Calculated properties

Cs8Fe8SnGe15O48 (P1) by r²SCAN+U => cell volume 1436 Å³, number of atoms in the cell 80
Ag4Hg2SiGeS6Te2 (Pm) by PET-OMat-S+D3(BJ) (machine-learned potential) => cell volume 383.8 Å³, number of formula units Z 1
MnRh2Se4 (C2/m) by r2SCAN => cell volume (14 atoms) 278.6 Å³
SnSrHf2O6 (P4/mmm) by PBEsol => cell volume (Z = 1) 137.3 Å³
WMoSSe3 (Pm) by rev-vdW-DF2 => cell volume 239.0 Å³, number of atoms in the cell 12, volume per atom 19.91 Å³
SrNi4Si (P21/m) by r2SCAN => cell volume (Z = 2) 187.4 Å³, volume per atom 15.62 Å³
In2TeS (Fmmm) by r2SCAN => cell volume 965.4 Å³, number of formula units Z 8, volume per atom 30.17 Å³
Cs2Li3GaO4 (Ibam) by r2SCAN => cell volume (Z = 4) 594.4 Å³, volume per atom 14.86 Å³
AgCl (Pm-3m) by PBE => cell volume (Z = 1) 40.28 Å³
GaIn2NAs2 (I-4m2) by SevenNet-l3i5 (machine-learned potential) => cell volume 266.9 Å³, number of formula units Z 2, volume per atom 22.24 Å³
zircon-type LuPO4 (I41/amd) by r2SCAN => cell volume 276.2 Å³, number of atoms in the cell 24
Ag2FeTeO6 (P21/c) by r²SCAN+U => cell volume (Z = 2) 228.8 Å³
MgCdSSe (Pmm2) by r2SCAN => cell volume 102.7 Å³, number of formula units Z 1
La2BiAlO6 (I4/m) by PBEsol => cell volume (Z = 2) 269.0 Å³
HfWTi2Si4 (Pmm2) by PBEsol => cell volume 121.5 Å³, number of formula units Z 1, volume per atom 15.18 Å³
Ce5Nb2O12 (C2/m) by r2SCAN => cell volume 562.8 Å³, number of formula units Z 2